Calculated properties

[r2SCAN+U] CrVO4-type VPO4 in Cmcm: Pugh's ratio B/G = 1.73, compressional wave velocity = 7.50 km/s, shear wave velocity = 4.29 km/s, average sound velocity = 4.76 km/s, ΘD = 642 K, minimum lattice thermal conductivity κ_min = 1.8 W m-1 K-1
[r2SCAN meta-GGA] BaAuIn2Ga in Imm2 (remark: metallic, and in good metals electrons carry most of the heat): Pugh's ratio B/G = 2.30, compressional wave velocity = 3.26 km/s, shear wave velocity = 1.71 km/s, average sound velocity = 1.92 km/s, ΘD = 192 K, minimum lattice thermal conductivity κ_min = 0.42 W m-1 K-1
[r2SCAN meta-GGA] La₃Ir₂PtZn₃ in P6̄2m (remark: metallic, and in good metals electrons carry most of the heat): Pugh's ratio B/G = 3.25, compressional wave velocity = 3.59 km/s, shear wave velocity = 1.68 km/s, average sound velocity = 1.89 km/s, ΘD = 204 K, minimum lattice thermal conductivity κ_min = 0.51 W m-1 K-1
[r2SCAN meta-GGA] SrAu₂InGa in I4̄m2 (remark: metallic, and in good metals electrons carry most of the heat): Pugh's ratio B/G = 3.71, compressional wave velocity = 3.18 km/s, shear wave velocity = 1.41 km/s, average sound velocity = 1.60 km/s, ΘD = 166 K, minimum lattice thermal conductivity κ_min = 0.41 W m-1 K-1
[r2SCAN meta-GGA] Co₃NiRh₄ in I4/mmm (remark: metallic, and in good metals electrons carry most of the heat): Pugh's ratio B/G = 2.30, compressional wave velocity = 5.74 km/s, shear wave velocity = 3.01 km/s, average sound velocity = 3.37 km/s, ΘD = 430 K, minimum lattice thermal conductivity κ_min = 1.2 W m-1 K-1
[r2SCAN meta-GGA] Nb₂AuAl in I4/mmm (remark: metallic, and in good metals electrons carry most of the heat): Pugh's ratio B/G = 3.96, compressional wave velocity = 4.80 km/s, shear wave velocity = 2.08 km/s, average sound velocity = 2.35 km/s, ΘD = 274 K, minimum lattice thermal conductivity κ_min = 0.76 W m-1 K-1
[r2SCAN meta-GGA] SrPd₃Ga₂ in P6/mmm (remark: metallic, and in good metals electrons carry most of the heat): Pugh's ratio B/G = 2.09, compressional wave velocity = 4.70 km/s, shear wave velocity = 2.54 km/s, average sound velocity = 2.84 km/s, ΘD = 320 K, minimum lattice thermal conductivity κ_min = 0.78 W m-1 K-1
[r2SCAN meta-GGA] Sc₂HfNi₄Ge₂Si₂ in Immm (remark: metallic, and in good metals electrons carry most of the heat): Pugh's ratio B/G = 1.53, compressional wave velocity = 6.26 km/s, shear wave velocity = 3.70 km/s, average sound velocity = 4.09 km/s, ΘD = 502 K, minimum lattice thermal conductivity κ_min = 1.3 W m-1 K-1
[r2SCAN+rVV10] TaP4S5Cl5 in P-1: Pugh's ratio B/G = 2.19, compressional wave velocity = 2.69 km/s, shear wave velocity = 1.43 km/s, average sound velocity = 1.60 km/s, ΘD = 163 K, minimum lattice thermal conductivity κ_min = 0.36 W m-1 K-1
[r2SCAN meta-GGA] Mg₅ZnSn in P4/mmm (remark: metallic, and in good metals electrons carry most of the heat): Pugh's ratio B/G = 1.93, compressional wave velocity = 4.86 km/s, shear wave velocity = 2.69 km/s, average sound velocity = 3.00 km/s, ΘD = 320 K, minimum lattice thermal conductivity κ_min = 0.73 W m-1 K-1
[r2SCAN meta-GGA] Sc₂CoP in Amm2 (remark: metallic, and in good metals electrons carry most of the heat): Pugh's ratio B/G = 1.55, compressional wave velocity = 6.66 km/s, shear wave velocity = 3.92 km/s, average sound velocity = 4.35 km/s, ΘD = 506 K, minimum lattice thermal conductivity κ_min = 1.2 W m-1 K-1
[r2SCAN+rVV10] Bi2OS2 in Ibam: Pugh's ratio B/G = 2.46, compressional wave velocity = 3.21 km/s, shear wave velocity = 1.65 km/s, average sound velocity = 1.85 km/s, ΘD = 197 K, minimum lattice thermal conductivity κ_min = 0.47 W m-1 K-1
[r2SCAN meta-GGA] Nd₂Be₂SiO₇ in P4̄2₁m: Pugh's ratio B/G = 1.85, compressional wave velocity = 7.25 km/s, shear wave velocity = 4.06 km/s, average sound velocity = 4.52 km/s, ΘD = 599 K, minimum lattice thermal conductivity κ_min = 1.7 W m-1 K-1
[r2SCAN meta-GGA] Fe₃Ga in Immm (remark: metallic, and in good metals electrons carry most of the heat): Pugh's ratio B/G = 2.63, compressional wave velocity = 5.44 km/s, shear wave velocity = 2.73 km/s, average sound velocity = 3.06 km/s, ΘD = 396 K, minimum lattice thermal conductivity κ_min = 1.1 W m-1 K-1
[r2SCAN meta-GGA] Ag2FeSiS4 in Pc: Pugh's ratio B/G = 3.61, compressional wave velocity = 4.60 km/s, shear wave velocity = 2.07 km/s, average sound velocity = 2.33 km/s, ΘD = 252 K, minimum lattice thermal conductivity κ_min = 0.64 W m-1 K-1
[r2SCAN+rVV10] Mg3In2Se6 in R3: Pugh's ratio B/G = 2.27, compressional wave velocity = 3.61 km/s, shear wave velocity = 1.90 km/s, average sound velocity = 2.13 km/s, ΘD = 209 K, minimum lattice thermal conductivity κ_min = 0.45 W m-1 K-1
[r2SCAN meta-GGA] MgFePd₄Ga₂ in P4/mmm (remark: metallic, and in good metals electrons carry most of the heat): Pugh's ratio B/G = 5.25, compressional wave velocity = 4.51 km/s, shear wave velocity = 1.76 km/s, average sound velocity = 1.99 km/s, ΘD = 243 K, minimum lattice thermal conductivity κ_min = 0.75 W m-1 K-1
[r2SCAN meta-GGA] SrScF₅ in Immm: Pugh's ratio B/G = 2.59, compressional wave velocity = 5.76 km/s, shear wave velocity = 2.91 km/s, average sound velocity = 3.26 km/s, ΘD = 374 K, minimum lattice thermal conductivity κ_min = 0.96 W m-1 K-1
[r2SCAN+rVV10] Na₅P₃O₁₀·6H₂O in P1̄: Pugh's ratio B/G = 2.60, compressional wave velocity = 5.18 km/s, shear wave velocity = 2.61 km/s, average sound velocity = 2.93 km/s, ΘD = 403 K, minimum lattice thermal conductivity κ_min = 1.2 W m-1 K-1
[r2SCAN meta-GGA] Sr₂CuP₂ in C2/m: Pugh's ratio B/G = 1.51, compressional wave velocity = 5.14 km/s, shear wave velocity = 3.05 km/s, average sound velocity = 3.38 km/s, ΘD = 354 K, minimum lattice thermal conductivity κ_min = 0.77 W m-1 K-1
[r2SCAN meta-GGA] Ba₂MgZn₃Al₄ in P4̄m2 (remark: metallic, and in good metals electrons carry most of the heat): Pugh's ratio B/G = 1.42, compressional wave velocity = 4.70 km/s, shear wave velocity = 2.83 km/s, average sound velocity = 3.13 km/s, ΘD = 326 K, minimum lattice thermal conductivity κ_min = 0.70 W m-1 K-1
[r2SCAN meta-GGA] Sc₇SbS₅ in Cmcm (remark: metallic, and in good metals electrons carry most of the heat): Pugh's ratio B/G = 1.98, compressional wave velocity = 6.41 km/s, shear wave velocity = 3.53 km/s, average sound velocity = 3.93 km/s, ΘD = 438 K, minimum lattice thermal conductivity κ_min = 1.0 W m-1 K-1
[r2SCAN meta-GGA] Mn₂NiN in P6₃/mmc (remark: metallic, and in good metals electrons carry most of the heat): Pugh's ratio B/G = 1.74, compressional wave velocity = 6.21 km/s, shear wave velocity = 3.54 km/s, average sound velocity = 3.93 km/s, ΘD = 530 K, minimum lattice thermal conductivity κ_min = 1.5 W m-1 K-1
[r2SCAN meta-GGA] VCo5Ga4 in P4/mmm (remark: metallic, and in good metals electrons carry most of the heat): Pugh's ratio B/G = 2.09, compressional wave velocity = 5.87 km/s, shear wave velocity = 3.17 km/s, average sound velocity = 3.54 km/s, ΘD = 463 K, minimum lattice thermal conductivity κ_min = 1.3 W m-1 K-1